Calculated properties

a-In₀.₄₆Ge₀.₂₂Sn₀.₁₉Zn₀.₁₃O₁.₆₄ / r2SCAN+rVV10 (remark: a learned potential made the glass) / vibrational entropy at 300 K 2.51 k_B per atom / zero-point energy 66.4 meV/atom